Computed values

ilmenite NaBiO3 [R-3] by r2SCAN => vibrational contribution to the entropy at 50 K 10.0 J/(mol K), vibrational contribution to the entropy at 100 K 32.0 J/(mol K), vibrational contribution to the entropy at 200 K 77.0 J/(mol K), vibrational contribution to the entropy at 298 K 114.0 J/(mol K), vibrational contribution to the entropy at 600 K 191.5 J/(mol K), vibrational contribution to the entropy at 1000 K 253.0 J/(mol K)
ZrGeTeSe3 [Cmc21] by r²SCAN+rVV10 => vibrational contribution to the entropy at 50 K 28.2 J/(mol K), vibrational contribution to the entropy at 100 K 81.6 J/(mol K), vibrational contribution to the entropy at 200 K 165.0 J/(mol K), vibrational contribution to the entropy at 298 K 220.8 J/(mol K), vibrational contribution to the entropy at 600 K 322.2 J/(mol K), vibrational contribution to the entropy at 1000 K 398.4 J/(mol K)
Rh2S3 [R-3c] by r2SCAN => vibrational contribution to the entropy at 50 K 5.0 J/(mol K), vibrational contribution to the entropy at 100 K 24.0 J/(mol K), vibrational contribution to the entropy at 200 K 71.5 J/(mol K), vibrational contribution to the entropy at 298 K 111.0 J/(mol K), vibrational contribution to the entropy at 600 K 191.0 J/(mol K), vibrational contribution to the entropy at 1000 K 253.0 J/(mol K)
VNaCs2Cl6 [Fm-3m, No. 225] by r²SCAN+U+rVV10 => vibrational contribution to the entropy at 50 K 62 J/(mol K), vibrational contribution to the entropy at 100 K 158 J/(mol K), vibrational contribution to the entropy at 200 K 298 J/(mol K), vibrational contribution to the entropy at 298 K 390 J/(mol K), vibrational contribution to the entropy at 600 K 560 J/(mol K), vibrational contribution to the entropy at 1000 K 686 J/(mol K)